* C$_3$N$_4$ (P6$_3$/m): derived from diffusion Monte Carlo on cohesion (with LDA's fixed nodes) and from the RPA on formation and cohesion (on r²SCAN's orbitals) RPA underestimation of the cohesive energy 0.31 eV/atom